Simulation summary

Crystal & Symmetry & Theory & Meta-GGA (r2SCAN) adsorption energy for *F [eV] \\
\hline
Ti2PtAuBN(0001) surface & P-3m1 & DFT (r2SCAN) & 0.73 \\